DFT results

We ran TASK on Mg4SSe2Te in Pmm2 and found that its calculated band gap is 3.8 eV.
We ran HSE06+SOC on positive charge carriers (holes) in gamma-Ba4Ta2O9 in P63/m (remark: The holes are so heavy that they may hop rather than move in bands, which the calculation assumes) and found that its Seebeck coefficient at 300 K (doping 1e+18 per cm³) is 734 μV/K, its Seebeck coefficient at 300 K (doping 1e+19 per cm³) is 535 μV/K, its Seebeck coefficient at 300 K (doping 1e+20 per cm³) is 337 μV/K and its Seebeck coefficient at 300 K (doping 1e+21 per cm³) is 144 μV/K.
We ran r²SCAN+U on Ni2Si(P2O7)2 in C2/c and found that its rms displacement along one axis at 0 K (Ni) is 0.042 Å, its rms displacement along one axis at 0 K (Si) is 0.040 Å, its rms displacement along one axis at 0 K (P) is 0.040 Å and its rms displacement along one axis at 0 K (O) is 0.058 Å.
We ran r²SCAN+rVV10 on a film of tetragonal Si3Ge(112) [diamond structure (110)] on cubic Cu3NbSe4(110) and found that its work of separation is 1.04 J/m², its shortest distance across is 2.29 Å and its interface dipole is 0.82 eV.
We ran r²SCAN+SOC on NbFeRhPt in Pmmm and found that its magnetic anisotropy constant is 2.08 MJ/m³, its magnetic anisotropy energy is 0.75 meV per magnetic atom, its magnetic anisotropy field is 14 T, its magnetic hardness parameter is 4.26, its bound on the energy product is 29 kJ/m³ and its spin magnetisation is 0.38 T.
We ran r²SCAN+D3(BJ) on LaY4Se5 in R-3m and found that its density of states within about 0.2 eV of the Fermi level is 0.505 states/eV per atom.
When Rb5LiNiSi2O8 in C2/c (at 300 K) is calculated with r²SCAN+U, the frequency below which heat is carried (50%) is 74 cm-1 and the frequency below which heat is carried (90%) is 433 cm-1.
We ran r²SCAN on Ni3Zn3Ga2 in Pmmm and found that its density of states within about 0.2 eV of the Fermi level is 0.438 states/eV per atom.
When ScO in P63/mmc is calculated with r²SCAN, the plasma frequency is 4.36 eV, the rms Fermi velocity is 5.32 ×10⁵ m/s, the resistivity times mean free path is 14.1 ×10⁻¹⁶ Ω m², the lowest plasma frequency is 2.99 eV, the highest plasma frequency is 6.25 eV and the resistivity times mean free path along best axis is 6.89 ×10⁻¹⁶ Ω m².
When KCaBe2(BO3)2F in P-31c is calculated with r²SCAN, the distance to the next valence band is 0.00 eV.
We ran r²SCAN on HfTiMnFe in P4mm and found that its states at the Fermi level per eV per atom of its element (Hf 5d) is 0.67, its states at the Fermi level per eV per atom of its element (Ti 3d) is 0.76, its states at the Fermi level per eV per atom of its element (Mn 3d) is 1.12 and its states at the Fermi level per eV per atom of its element (Fe 3d) is 0.68.
We ran HSE on Ru2GaP in P4/mmm and found that its density of states within about 0.2 eV of the Fermi level is 0.140 states/eV per atom.
When LuVAsO in Pmma is calculated with SCAN+rVV10, the largest spin moment on one atom is 2.378 μB.
We ran r²SCAN+rVV10 on Sn(100) in contact with FeB-type HfSi(210) and found that its work of separation is 1.54 J/m², its work of adhesion (at most twice the metal's surface energy) is 1.19 J/m², its contact angle is 0 degrees and its spacing is 2.35 Å.
We ran r²SCAN on Tl2UZrO6 in Fm-3m and found that its highest NQR line (O) is 0.270 MHz.
When the hexagonal ZnO(10-10)/orthorhombic AlInN2(010) [wurtzite (10-10)] heterojunction is calculated with r²SCAN+rVV10 with HSE06 band edges, the valence offset (film less substrate) is -0.61 eV and the conduction offset (film less substrate) is -0.61 eV.